Crystal & Space group & Method & rms electron velocity at the Fermi level [10⁵ m/s] & Plasma frequency along the a axis [eV] & ħω_p,b [eV] & Plasma frequency along the c axis [eV] \\
\hline
Ta2NbB2 & #65 & DFT-r2SCAN & 5.21 & 5.59 & 3.72 & 4.73 \\